First-principles data

Formula & Symmetry & Theory & Result \\
\hline
Bi$_{2}$Sb$_{2}$STe$_{5}$ & C2/m, no. 12 & PBE+D3(BJ) & unit-cell volume (20 atoms) 625.9 Å³; volume per atom 31.30 Å³ \\
Pb2CdSe2Te & P3m1 & LDA & unit cell volume 161.3 Å³; number of atoms in the cell 6; volume per atom 26.88 Å³ \\
NbGeO4 & Cmmm & MACE-MPA-0 (machine-learned potential) & unit cell volume (12 atoms) 133.7 Å³ \\
HfScB$_{2}$ & Pmc2$_{1}$, no. 26 & GGA-PBEsol & volume of the conventional unit cell (Z = 2) 102.3 Å³; volume per atom 12.79 Å³ \\
LaAgAu$_{2}$ & I4/mmm, no. 139 & mBEEF & volume of the conventional unit cell 178.9 Å³; number of formula units Z 2 \\
Ca$_{4}$RhAu & C2/c, no. 15 & r²SCAN & volume of the conventional unit cell 679.2 Å³; number of atoms in the cell 24 \\
Tl2HgI2Br2 & Ama2 & r²SCAN+rVV10 & cell volume (Z = 4) 1006 Å³ \\
Ga$_{5}$GeSb$_{3}$Te & P1, no. 1 & r²SCAN+rVV10 & conventional cell volume 275.2 Å³; number of atoms in the cell 10 \\